## Ag2Au2Zn7 (Imm2)
r²SCAN results
reflectance (450 nm): 69 %
reflectance (550 nm): 69 %
reflectance (633 nm): 68 %
reflectance (650 nm): 68 %

## VTeSe (P-1)
r2SCAN+rVV10 results
volume: 23.5 Å³/atom

## GdAcO3 (Pnma)
r²SCAN results
electrons per atom (filled shells, Ac 5f): 0.4
band centre from the valence band top (filled shells, Ac 5f): -1.29 eV
electrons per atom (filled shells, O 2p): 4.8
band centre from the valence band top (filled shells, O 2p): -1.37 eV

## Ce5Y3N8 (R-3m)
r²SCAN results
electrons per atom (filled shells, Ce 5d): 1.6
band centre from the Fermi level (filled shells, Ce 5d): -3.02 eV
electrons per atom (filled shells, Ce 4f): 1.0
band centre from the Fermi level (filled shells, Ce 4f): -1.06 eV
electrons per atom (filled shells, Y 4d): 1.4
band centre from the Fermi level (filled shells, Y 4d): -2.85 eV

## Zn<sub>2</sub>TeSe (R3m), Se<sub>i</sub>, at the chemical potential limit most favorable to the defect
r2SCAN+rVV10 with HSE06 band edges results
formation energy with Fermi level at valence band top (charge +2): 3.00 eV
formation energy with Fermi level at valence band top (charge 0): 2.38 eV
formation energy with Fermi level at valence band top (charge -1): 4.33 eV
formation energy with Fermi level at valence band top (charge -2): 5.94 eV

## Li<sub>3</sub>CmI<sub>6</sub> (C2)
r2SCAN+rVV10 results
energy above hull: 7 meV/atom
cohesive energy: 3.20 eV/atom
density: 5.12 g/cm³
net moment: 7 μB per formula unit
formation energy with spin-orbit coupling: -1.404 eV/atom

## MnFe2Al3 (P4/mmm)
HLE17 results
magnetic moment: 1.16 μB/atom

## Gd-Os compound Gd<sub>2</sub>Os (P2<sub>1</sub>/m), (20-1) surface
r2SCAN+rVV10 results
work function: 2.97 eV